Computed values

DFT-r2SCAN run on TiTa4Nb (P-3m1) finished: formation energy relative to the convex hull = 40 meV per atom, cohesive energy (E_coh) = 7.12 eV/atom, DOS(E_F) = 1.35 per eV per atom, bare Sommerfeld coefficient = 19.14 mJ/(mol K²), density = 13.38 g/cc, DFT+SOC formation energy = 0.029 eV/atom